magnesium gallium molybdenum oxide MgGaMoO4 (space group Imma)
functional: r2SCAN+U shifted to the HSE06 gap
refractive index along the a axis at 589 nm: 2.22
n (E ∥ b, λ = 589 nm): 2.09
refractive index n_c at 589 nm: 2.10